Calculated properties

When monoclinic SrMg3Zn (P21/m, #11) is calculated with r²SCAN (remark: elastically unstable), the D_calc is 2.90 g cm⁻³. When a native Ti interstitial in a-O66.67Ti33.33 (averaged over sites) is calculated with HSE06 (remark: this method missed its lab check; a learned potential made the glass; only 3 of 6 sites gave a value), the E_vert(+2→+3) referenced to the valence band maximum is 2.93 eV and the +2 → +3 charge transition level below the conduction band bottom, atoms fixed in the relaxed structure of charge state +2 is 1.30 eV.